First-principles data

DFT (r2SCAN) predicts that Pd7Bi3 in C2/m has a reflectance (λ = 450 nm) of 60 %, a reflectance (λ = 550 nm) of 61 %, a reflectance (λ = 633 nm) of 63 % and a reflectance (λ = 650 nm) of 63 %.
DFT (r2SCAN) gives Nb in Fddd a reflectance (λ = 450 nm) of 57 %, a reflectance (λ = 550 nm) of 65 %, a reflectance (λ = 633 nm) of 62 % and a reflectance (λ = 650 nm) of 62 %.
DFT (r2SCAN) gives hexagonal Ga2Cd3AgY3 in P-62m a reflectance (λ = 450 nm) of 56 %, a reflectance (λ = 550 nm) of 54 %, a reflectance (λ = 633 nm) of 52 % and a reflectance (λ = 650 nm) of 52 %.
DFT (r2SCAN) gives tetragonal AgNi6Fe in P4/mmm a reflectance (λ = 450 nm) of 64 %, a reflectance (λ = 550 nm) of 70 %, a reflectance (λ = 633 nm) of 71 % and a reflectance (λ = 650 nm) of 71 %.
DFT (r2SCAN) gives tetragonal GaAuZr4 in P4/mcc a reflectance (λ = 450 nm) of 50 %, a reflectance (λ = 550 nm) of 56 %, a reflectance (λ = 633 nm) of 58 % and a reflectance (λ = 650 nm) of 57 %.
DFT (r2SCAN) gives MgInAl in C2/m a reflectance (λ = 450 nm) of 89 %, a reflectance (λ = 550 nm) of 89 %, a reflectance (λ = 633 nm) of 88 % and a reflectance (λ = 650 nm) of 88 %.
DFT (r2SCAN) gives orthorhombic Zn3Pd2Sr in Cmcm a reflectance (λ = 450 nm) of 56 %, a reflectance (λ = 550 nm) of 61 %, a reflectance (λ = 633 nm) of 63 % and a reflectance (λ = 650 nm) of 64 %.
DFT (r2SCAN) gives orthorhombic Ga5Ag3La2 in Ibam a reflectance (λ = 450 nm) of 50 %, a reflectance (λ = 550 nm) of 53 %, a reflectance (λ = 633 nm) of 56 % and a reflectance (λ = 650 nm) of 56 %.
DFT (r2SCAN) gives Pd9AuBi2 in P4/mmm a reflectance (λ = 450 nm) of 63 %, a reflectance (λ = 550 nm) of 67 %, a reflectance (λ = 633 nm) of 65 % and a reflectance (λ = 650 nm) of 65 %.
DFT (r2SCAN) gives tetragonal ZnAuIrHf in I-4m2 a reflectance (λ = 450 nm) of 51 %, a reflectance (λ = 550 nm) of 56 %, a reflectance (λ = 633 nm) of 55 % and a reflectance (λ = 650 nm) of 55 %.
DFT (r2SCAN) gives ScRu2RhC in P4/mmm a reflectance (λ = 450 nm) of 52 %, a reflectance (λ = 550 nm) of 52 %, a reflectance (λ = 633 nm) of 48 % and a reflectance (λ = 650 nm) of 48 %.
DFT (r2SCAN) gives tetragonal Al4Cu3PtLa2 in P-4m2 a reflectance (λ = 450 nm) of 52 %, a reflectance (λ = 550 nm) of 52 %, a reflectance (λ = 633 nm) of 55 % and a reflectance (λ = 650 nm) of 57 %.
r²SCAN+rVV10 predicts that monoclinic SbTe3 in C2/m has a reflectance (λ = 450 nm) of 91 %, a reflectance (λ = 550 nm) of 93 %, a reflectance (λ = 633 nm) of 94 % and a reflectance (λ = 650 nm) of 94 %.
DFT (r2SCAN) predicts that orthorhombic SnAg2Pd3 in Cmmm has a reflectance (λ = 450 nm) of 55 %, a reflectance (λ = 550 nm) of 58 %, a reflectance (λ = 633 nm) of 59 % and a reflectance (λ = 650 nm) of 60 %.
DFT (r2SCAN) predicts that tetragonal Al3Co2Mg in P4/mmm has a reflectance (λ = 450 nm) of 52 %, a reflectance (λ = 550 nm) of 54 %, a reflectance (λ = 633 nm) of 58 % and a reflectance (λ = 650 nm) of 57 %.
DFT (r2SCAN) predicts that orthorhombic Zn2AuY6 in Immm has a reflectance (λ = 450 nm) of 52 %, a reflectance (λ = 550 nm) of 57 %, a reflectance (λ = 633 nm) of 59 % and a reflectance (λ = 650 nm) of 60 %.
DFT (r2SCAN) gives cubic GaVNb6 in Pm-3 a reflectance (λ = 450 nm) of 59 %, a reflectance (λ = 550 nm) of 64 %, a reflectance (λ = 633 nm) of 63 % and a reflectance (λ = 650 nm) of 64 %.
DFT (r2SCAN) predicts that Mg2Rh2IrZn5 in P4/mbm has a reflectance (λ = 450 nm) of 45 %, a reflectance (λ = 550 nm) of 43 %, a reflectance (λ = 633 nm) of 43 % and a reflectance (λ = 650 nm) of 43 %.
DFT (r2SCAN) gives tetragonal AuCuSrSi2 in I-4m2 a reflectance (λ = 450 nm) of 41 %, a reflectance (λ = 550 nm) of 39 %, a reflectance (λ = 633 nm) of 40 % and a reflectance (λ = 650 nm) of 40 %.
DFT (r2SCAN) gives monoclinic Al7Pd4Mg3 in C2/m a reflectance (λ = 450 nm) of 66 %, a reflectance (λ = 550 nm) of 68 %, a reflectance (λ = 633 nm) of 70 % and a reflectance (λ = 650 nm) of 70 %.
DFT (r2SCAN) gives LaAl2 in P6/mmm a reflectance (λ = 450 nm) of 52 %, a reflectance (λ = 550 nm) of 47 %, a reflectance (λ = 633 nm) of 46 % and a reflectance (λ = 650 nm) of 46 %.
DFT (r2SCAN) gives orthorhombic Sn3Pd4La2 in Cmce a reflectance (λ = 450 nm) of 45 %, a reflectance (λ = 550 nm) of 50 %, a reflectance (λ = 633 nm) of 53 % and a reflectance (λ = 650 nm) of 55 %.
DFT (r2SCAN) predicts that hexagonal SnAu2La in P63/mmc has a reflectance (λ = 450 nm) of 46 %, a reflectance (λ = 550 nm) of 47 %, a reflectance (λ = 633 nm) of 50 % and a reflectance (λ = 650 nm) of 51 %.
DFT (r2SCAN) gives YRuSi in Pnma a reflectance (λ = 450 nm) of 46 %, a reflectance (λ = 550 nm) of 45 %, a reflectance (λ = 633 nm) of 49 % and a reflectance (λ = 650 nm) of 49 %.
DFT (r2SCAN) gives orthorhombic Zn3PtMg in Cmcm a reflectance (λ = 450 nm) of 63 %, a reflectance (λ = 550 nm) of 71 %, a reflectance (λ = 633 nm) of 71 % and a reflectance (λ = 650 nm) of 72 %.
DFT (r2SCAN) gives trigonal Ni2LaSrP2 in P-3m1 a reflectance (λ = 450 nm) of 30 %, a reflectance (λ = 550 nm) of 46 %, a reflectance (λ = 633 nm) of 50 % and a reflectance (λ = 650 nm) of 49 %.
DFT (r2SCAN) gives MgZn2-type Tc2Y a reflectance (λ = 450 nm) of 61 %, a reflectance (λ = 550 nm) of 63 %, a reflectance (λ = 633 nm) of 65 % and a reflectance (λ = 650 nm) of 65 %.
DFT (r2SCAN) gives monoclinic MoTiSi4 in C2/m a reflectance (λ = 450 nm) of 44 %, a reflectance (λ = 550 nm) of 47 %, a reflectance (λ = 633 nm) of 47 % and a reflectance (λ = 650 nm) of 47 %.
DFT (r2SCAN) predicts that tetragonal Al2CuTi in P4/mmm has a reflectance (λ = 450 nm) of 44 %, a reflectance (λ = 550 nm) of 48 %, a reflectance (λ = 633 nm) of 45 % and a reflectance (λ = 650 nm) of 45 %.
DFT (r2SCAN) predicts that Ti2Pt2In in P42/mnm has a reflectance (λ = 450 nm) of 55 %, a reflectance (λ = 550 nm) of 57 %, a reflectance (λ = 633 nm) of 61 % and a reflectance (λ = 650 nm) of 61 %.
DFT (r2SCAN) gives rhombohedral Pt3La2Ca2 in R-3m a reflectance (λ = 450 nm) of 43 %, a reflectance (λ = 550 nm) of 38 %, a reflectance (λ = 633 nm) of 41 % and a reflectance (λ = 650 nm) of 46 %.
DFT (r2SCAN) predicts that tetragonal Al2Ga2Ba in I4/mmm has a reflectance (λ = 450 nm) of 58 %, a reflectance (λ = 550 nm) of 60 %, a reflectance (λ = 633 nm) of 59 % and a reflectance (λ = 650 nm) of 59 %.